DFT results

With r2SCAN, we obtain for cubic Ni₂PdSe₄ (Fd3̄m) an electric field gradient (EFG) Vzz at nickel nuclei of -1.24 ×10²¹ V/m², a Ni quadrupolar asymmetry parameter ηQ of 0.00, a Ni quadrupolar coupling constant CQ (absolute value) of 4.86 MHz, a max. NQR freq. (Ni) of 2.43 MHz, an electric field gradient (EFG) Vzz at palladium nuclei of 0.00 ×10²¹ V/m² and an electric field gradient (EFG) Vzz at selenium nuclei of 4.29 ×10²¹ V/m². Calculations on the (1 0 0) face of monoclinic PW₂ (P2₁/m) with r2SCAN yield an E_vac − EF of 4.46 eV. With r2SCAN shifted to the HSE06 gap, we obtain for orthorhombic IrO₆TeTl (Imma) a calculated optical absorption onset relative to Eg of 0.19 eV and an energy at which direct absorption first reaches 10 per micrometre of 1.59 eV. Calculations on orthorhombic Ba₃GaGe₃ (Imm2) with r2SCAN yield a superconducting gap variation over the Fermi surface (r2SCAN) of 79 %, a clean-limit coherence length (r2SCAN) of 174 nm, an intrinsic London penetration depth of 101 nm, a r2SCAN product λ⟨ω²⟩ of EPC constant and mean square phonon frequency of 70 meV² and a r2SCAN logarithmically averaged phonon energy ħω_log of 7.9 meV. Calculations on trigonal Al₂CuHf₂Ni₃ (P3m1) with MN12-SX yield a calculated electronic band gap of 0.00 eV. With r2SCAN, we obtain for tetragonal AuPdSi₂Yb (I4̄m2) a nearest-neighbour Si–Si distance of 2.30 Å, a minimum gold–silicon bond distance d_min of 2.50 Å, a minimum palladium–silicon bond distance d_min of 2.50 Å and a minimum ytterbium–silicon bond distance d_min of 3.19 Å. With r2SCAN, we obtain for a TaRh₃/InAlP₂ (001) stack an interface energy E_int of -0.28 J/m^2. With r2SCAN, we obtain for tetragonal Ni₁₂SbSn₃ (P4/mmm) an imaginary dielectric function ε2 (interband only) at 3 eV of 8.7 and an imaginary dielectric function ε2 (interband only) at 5 eV of 9.1. Calculations on La6Sn2GeTe3 (C2/m) with r2SCAN+rVV10 yield a calculated band-gap energy (incl. SOC) of 0.00 eV. Calculations on Ru3Zn2Si (Cmmm) with MS0 yield a heat of formation of -0.16 eV/atom. Calculations on monoclinic AsSc₆Se₅ (C2/m) with r2SCAN yield a bulk modulus K of 84 GPa. Calculations on EuFeTeO6 (P-31c) with r2SCAN+U yield an effective DOS Nv (T = 300 K) of 1.8e+20 per cm³, an E(VB) − E(VB−1) in the spin channel of the valence-band maximum of 0.03 eV and an absolute energy difference between the majority- and minority-spin VBMs of 0.85 eV. With PET-OMAD-S (machine-learned potential), we obtain for tetragonal HfPt₂Y (P4/mmm) a heat of formation of -1.09 eV/atom. With r2SCAN, we obtain for the (0 0 1) face of tetragonal YbRh₂Si₂ (ytterbium rhodium silicide) (I4/mmm) (outermost layer Yb, subsurface Si) an E_vac − EF of 2.83 eV. With r2SCAN, we obtain for Ba4SrAg5 (P4/mmm) a real part of the dielectric constant at a wavelength of 633 nm of 3.4 and an imaginary relative permittivity (2nk) at 633 nm of 5.9. With HSE06, we obtain for rhombohedral In₂Mg₂Se₅ (R3m) a calculated min. direct gap of 1.07 eV.